{"formula": "GaP containing 1×10¹⁴ Mg atoms/cm³ and strained by +0.6%", "xc": "VASP (r2SCAN)", "remark": "the next with an even envelope", "separation from the next energy level [meV]": 33.3}